{"compound": "SrCu3Si2", "space_group": "C2/m", "method": "r²SCAN", "E above hull [meV per atom]": 54, "cohesive energy [eV atom⁻¹]": 4.08, "electronic density of states at the Fermi level N(EF) [per eV per atom]": 0.40, "unrenormalised electronic heat capacity coefficient [mJ/(mol K²)]": 5.70, "ρ [g/cc]": 5.55}
{"compound": "Al2Pt9Fe", "space_group": "P4/mmm", "method": "r²SCAN", "E above hull [meV per atom]": 10, "cohesive energy [eV atom⁻¹]": 5.83, "electronic density of states at the Fermi level N(EF) [per eV per atom]": 0.67, "unrenormalised electronic heat capacity coefficient [mJ/(mol K²)]": 19.0, "ρ [g/cc]": 17.57, "ΔHf (incl. SOC) [eV atom⁻¹]": -0.556}
{"compound": "RhFeTi2", "space_group": "Fm-3m", "method": "r²SCAN", "E above hull [meV per atom]": 34, "cohesive energy [eV atom⁻¹]": 5.39, "electronic density of states at the Fermi level N(EF) [per eV per atom]": 0.59, "unrenormalised electronic heat capacity coefficient [mJ/(mol K²)]": 5.52, "ρ [g/cc]": 7.47}
{"compound": "Co5NiTe8", "space_group": "F-43m", "method": "r²SCAN", "E above hull [meV per atom]": 34, "cohesive energy [eV atom⁻¹]": 3.44, "electronic density of states at the Fermi level N(EF) [per eV per atom]": 0.38, "unrenormalised electronic heat capacity coefficient [mJ/(mol K²)]": 12.5, "ρ [g/cc]": 7.66, "ΔHf (incl. SOC) [eV atom⁻¹]": -0.120}
{"compound": "Zn5Au6Ni", "space_group": "Immm", "method": "r²SCAN", "E above hull [meV per atom]": 32, "cohesive energy [eV atom⁻¹]": 2.89, "electronic density of states at the Fermi level N(EF) [per eV per atom]": 0.34, "unrenormalised electronic heat capacity coefficient [mJ/(mol K²)]": 9.6, "ρ [g/cc]": 14.19, "ΔHf (incl. SOC) [eV atom⁻¹]": -0.186}
{"compound": "IrLa2Ge2", "space_group": "C2/m", "method": "r²SCAN", "E above hull [meV per atom]": 19, "cohesive energy [eV atom⁻¹]": 5.48, "electronic density of states at the Fermi level N(EF) [per eV per atom]": 0.65, "unrenormalised electronic heat capacity coefficient [mJ/(mol K²)]": 7.65, "ρ [g/cc]": 8.56, "ΔHf (incl. SOC) [eV atom⁻¹]": -0.932}
{"compound": "Nb4Ta5Ti", "space_group": "C2/m", "method": "r²SCAN", "E above hull [meV per atom]": 25, "cohesive energy [eV atom⁻¹]": 7.00, "electronic density of states at the Fermi level N(EF) [per eV per atom]": 1.42, "unrenormalised electronic heat capacity coefficient [mJ/(mol K²)]": 33.4, "ρ [g/cc]": 12.26, "ΔHf (incl. SOC) [eV atom⁻¹]": 0.016}
{"compound": "Hf2Ni9Ga", "space_group": "P4/mmm", "method": "r²SCAN", "E above hull [meV per atom]": 10, "cohesive energy [eV atom⁻¹]": 5.20, "electronic density of states at the Fermi level N(EF) [per eV per atom]": 0.39, "unrenormalised electronic heat capacity coefficient [mJ/(mol K²)]": 11.0, "ρ [g/cc]": 10.95, "ΔHf (incl. SOC) [eV atom⁻¹]": -0.421}
{"compound": "VNi5Pt6", "space_group": "Cmmm", "method": "r²SCAN", "E above hull [meV per atom]": 0.0, "cohesive energy [eV atom⁻¹]": 5.43, "electronic density of states at the Fermi level N(EF) [per eV per atom]": 0.84, "unrenormalised electronic heat capacity coefficient [mJ/(mol K²)]": 23.6, "ρ [g/cc]": 15.85, "ΔHf (incl. SOC) [eV atom⁻¹]": -0.256}
{"compound": "La3Ir3Si", "space_group": "C2/m", "method": "r²SCAN", "E above hull [meV per atom]": 65, "cohesive energy [eV atom⁻¹]": 6.27, "electronic density of states at the Fermi level N(EF) [per eV per atom]": 0.50, "unrenormalised electronic heat capacity coefficient [mJ/(mol K²)]": 8.26, "ρ [g/cc]": 10.51, "ΔHf (incl. SOC) [eV atom⁻¹]": -0.843}
{"compound": "Ir3Y4Ge", "space_group": "Pmm2", "method": "r²SCAN", "E above hull [meV per atom]": 42, "cohesive energy [eV atom⁻¹]": 6.09, "electronic density of states at the Fermi level N(EF) [per eV per atom]": 0.49, "unrenormalised electronic heat capacity coefficient [mJ/(mol K²)]": 9.12, "ρ [g/cc]": 9.54, "ΔHf (incl. SOC) [eV atom⁻¹]": -0.858}
{"compound": "CrTi", "space_group": "P6_3/mmc", "method": "r²SCAN", "E above hull [meV per atom]": 159, "cohesive energy [eV atom⁻¹]": 3.93, "electronic density of states at the Fermi level N(EF) [per eV per atom]": 0.40, "unrenormalised electronic heat capacity coefficient [mJ/(mol K²)]": 1.90, "ρ [g/cc]": 5.48}
{"compound": "AlZnRuNi", "space_group": "F-43m", "method": "r²SCAN", "E above hull [meV per atom]": 62, "cohesive energy [eV atom⁻¹]": 4.44, "electronic density of states at the Fermi level N(EF) [per eV per atom]": 0.35, "unrenormalised electronic heat capacity coefficient [mJ/(mol K²)]": 3.32, "ρ [g/cc]": 8.37}
{"compound": "Zn3Fe13", "space_group": "Amm2", "method": "r²SCAN", "E above hull [meV per atom]": 26, "cohesive energy [eV atom⁻¹]": 4.05, "electronic density of states at the Fermi level N(EF) [per eV per atom]": 0.61, "unrenormalised electronic heat capacity coefficient [mJ/(mol K²)]": 22.9, "ρ [g/cc]": 7.93}
{"compound": "PuPa2Rb2Te6", "space_group": "C2/m", "method": "r2SCAN+rVV10", "E above hull [meV per atom]": 19, "cohesive energy [eV atom⁻¹]": 4.33, "electronic density of states at the Fermi level N(EF) [per eV per atom]": 0.52, "unrenormalised electronic heat capacity coefficient [mJ/(mol K²)]": 13.4, "ρ [g/cc]": 6.01, "ΔHf (incl. SOC) [eV atom⁻¹]": -1.209}
{"compound": "Ga4ZnCu3Ca2", "space_group": "P-4m2", "method": "r²SCAN", "E above hull [meV per atom]": 33, "cohesive energy [eV atom⁻¹]": 3.23, "electronic density of states at the Fermi level N(EF) [per eV per atom]": 0.39, "unrenormalised electronic heat capacity coefficient [mJ/(mol K²)]": 9.1, "ρ [g/cc]": 5.78}
{"compound": "BaMg3Sn3", "space_group": "P21/m", "method": "r²SCAN", "E above hull [meV per atom]": 103, "cohesive energy [eV atom⁻¹]": 2.79, "electronic density of states at the Fermi level N(EF) [per eV per atom]": 0.19, "unrenormalised electronic heat capacity coefficient [mJ/(mol K²)]": 3.08, "ρ [g/cc]": 4.50, "ΔHf (incl. SOC) [eV atom⁻¹]": -0.372}
{"compound": "SnTi2", "space_group": "P6_3/mmc", "method": "r²SCAN", "E above hull [meV per atom]": 14, "cohesive energy [eV atom⁻¹]": 4.58, "electronic density of states at the Fermi level N(EF) [per eV per atom]": 0.26, "unrenormalised electronic heat capacity coefficient [mJ/(mol K²)]": 1.83, "ρ [g/cc]": 6.52, "ΔHf (incl. SOC) [eV atom⁻¹]": -0.370}
{"compound": "Ba2PdSi3", "space_group": "Fmmm", "method": "r²SCAN", "E above hull [meV per atom]": 0.0, "cohesive energy [eV atom⁻¹]": 4.34, "electronic density of states at the Fermi level N(EF) [per eV per atom]": 0.58, "unrenormalised electronic heat capacity coefficient [mJ/(mol K²)]": 8.28, "ρ [g/cc]": 5.01}
{"compound": "LaNiRhSbP", "space_group": "P4/nmm", "method": "r²SCAN", "E above hull [meV per atom]": 40, "cohesive energy [eV atom⁻¹]": 5.00, "electronic density of states at the Fermi level N(EF) [per eV per atom]": 0.36, "unrenormalised electronic heat capacity coefficient [mJ/(mol K²)]": 4.30, "ρ [g/cc]": 8.11, "ΔHf (incl. SOC) [eV atom⁻¹]": -1.006}
{"compound": "GaInBa4", "space_group": "P4/mmm", "method": "r2SCAN+rVV10", "E above hull [meV per atom]": 45, "cohesive energy [eV atom⁻¹]": 2.79, "electronic density of states at the Fermi level N(EF) [per eV per atom]": 0.60, "unrenormalised electronic heat capacity coefficient [mJ/(mol K²)]": 8.46, "ρ [g/cc]": 4.52}
{"compound": "AlPt2Li", "space_group": "I4/mmm", "method": "r²SCAN", "E above hull [meV per atom]": 0.0, "cohesive energy [eV atom⁻¹]": 5.15, "electronic density of states at the Fermi level N(EF) [per eV per atom]": 0.17, "unrenormalised electronic heat capacity coefficient [mJ/(mol K²)]": 1.56, "ρ [g/cc]": 13.2, "ΔHf (incl. SOC) [eV atom⁻¹]": -0.981}
{"compound": "Ga6RuNiBa2", "space_group": "R-3m", "method": "r²SCAN", "E above hull [meV per atom]": 48, "cohesive energy [eV atom⁻¹]": 3.68, "electronic density of states at the Fermi level N(EF) [per eV per atom]": 0.27, "unrenormalised electronic heat capacity coefficient [mJ/(mol K²)]": 6.4, "ρ [g/cc]": 6.60}
{"compound": "Pd2SrBa", "space_group": "Amm2", "method": "r²SCAN", "E above hull [meV per atom]": 12, "cohesive energy [eV atom⁻¹]": 3.59, "electronic density of states at the Fermi level N(EF) [per eV per atom]": 0.14, "unrenormalised electronic heat capacity coefficient [mJ/(mol K²)]": 1.28, "ρ [g/cc]": 6.29}
{"compound": "Zn3Ag4Sc2", "space_group": "Fmmm", "method": "r²SCAN", "E above hull [meV per atom]": 0.0, "cohesive energy [eV atom⁻¹]": 2.94, "electronic density of states at the Fermi level N(EF) [per eV per atom]": 0.53, "unrenormalised electronic heat capacity coefficient [mJ/(mol K²)]": 11.34, "ρ [g/cc]": 7.79}
{"compound": "C2H12FeN10O6", "space_group": "P-1", "method": "r2SCAN+rVV10", "E above hull [meV per atom]": 223, "cohesive energy [eV atom⁻¹]": 4.14, "electronic density of states at the Fermi level N(EF) [per eV per atom]": 0.05, "unrenormalised electronic heat capacity coefficient [mJ/(mol K²)]": 4.0, "ρ [g/cc]": 1.96}
{"compound": "V3Ti2C4", "space_group": "C2/m", "method": "r²SCAN", "E above hull [meV per atom]": 43, "cohesive energy [eV atom⁻¹]": 6.73, "electronic density of states at the Fermi level N(EF) [per eV per atom]": 0.42, "unrenormalised electronic heat capacity coefficient [mJ/(mol K²)]": 8.91, "ρ [g/cc]": 5.33}
{"compound": "InZn3Sr4", "space_group": "Pmm2", "method": "r²SCAN", "E above hull [meV per atom]": 39, "cohesive energy [eV atom⁻¹]": 2.02, "electronic density of states at the Fermi level N(EF) [per eV per atom]": 0.84, "unrenormalised electronic heat capacity coefficient [mJ/(mol K²)]": 15.92, "ρ [g/cc]": 4.22}
{"compound": "Ti3Te2", "space_group": "I4/mmm", "method": "r2SCAN+rVV10", "E above hull [meV per atom]": 75, "cohesive energy [eV atom⁻¹]": 4.59, "electronic density of states at the Fermi level N(EF) [per eV per atom]": 0.68, "unrenormalised electronic heat capacity coefficient [mJ/(mol K²)]": 8.05, "ρ [g/cc]": 6.01, "ΔHf (incl. SOC) [eV atom⁻¹]": -0.636}
{"compound": "Zr2FeCo", "space_group": "P4/mmm", "method": "r²SCAN", "E above hull [meV per atom]": 53, "cohesive energy [eV atom⁻¹]": 5.37, "electronic density of states at the Fermi level N(EF) [per eV per atom]": 0.50, "unrenormalised electronic heat capacity coefficient [mJ/(mol K²)]": 4.72, "ρ [g/cc]": 7.52}
{"compound": "InNbTi2", "space_group": "Cmcm", "method": "r²SCAN", "E above hull [meV per atom]": 0.0, "cohesive energy [eV atom⁻¹]": 4.75, "electronic density of states at the Fermi level N(EF) [per eV per atom]": 0.97, "unrenormalised electronic heat capacity coefficient [mJ/(mol K²)]": 9.12, "ρ [g/cc]": 6.96}
{"compound": "Hf2GaAl", "space_group": "Amm2", "method": "r²SCAN", "E above hull [meV per atom]": 34, "cohesive energy [eV atom⁻¹]": 5.29, "electronic density of states at the Fermi level N(EF) [per eV per atom]": 0.51, "unrenormalised electronic heat capacity coefficient [mJ/(mol K²)]": 4.84, "ρ [g/cc]": 10.19, "ΔHf (incl. SOC) [eV atom⁻¹]": -0.507}